Computed values

Crystal	Symmetry	Method	Remark	Result
PrNi5	#191	r2SCAN meta-GGA	4f moments left out	magnetic moment 1.85 μB/formula unit
Y3CoPd2Sn3	#189	r2SCAN meta-GGA	-	total magnetic moment per formula unit 0.00 μB
Zr4CoRh	I422	r2SCAN meta-GGA	-	net moment per formula unit 0.00 μB
BiAl2Te4	#126	r2SCAN meta-GGA	-	magnetic moment per formula unit 0.00 μB
Fe8Co2Rh	#12	r2SCAN meta-GGA	-	magnetic moment 26.70 μB/formula unit
FeSb2O4	P42/mbc	HSEsol	in its own antiferromagnetic order	M_tot per f.u. 0.00 μB
HfMo2Mn	#1	r2SCAN meta-GGA	the magnetic order is undecided	total magnetic moment 0.00 μB per formula unit
NiC2N2S2	#12	DFT-LDA	other calculations of this phase find no net moment	total spin moment per formula unit 1.75 μB
YZrSb	#139	r2SCAN+rVV10	-	total magnetic moment 0.34 μB per formula unit
CuSc3O6	#55	r2SCAN meta-GGA	-	magnetic moment 0.00 μB/formula unit
NaSrFeF6	P3	r2SCAN+U	-	M_tot per f.u. 0.00 μB
MnRu2As	Fm-3m	DFT (PBEsol)	other calculations of this phase find no net moment	magnetic moment 3.95 μB per formula unit
Ta5V5N12	#150	HSE06 hybrid DFT	another spin order may be lower	net magnetic moment 2.15 μB per formula unit
Y2Rh2In	#127	r2SCAN meta-GGA	-	magnetic moment 0.00 μB/formula unit
LiCrNbO4	#95	r2SCAN meta-GGA	another spin order may be lower	magnetic moment per formula unit 3.91 μB
Tm3Rh4Ge13	Pm-3n	r2SCAN meta-GGA	4f moments left out	total magnetic moment 0.00 μB per formula unit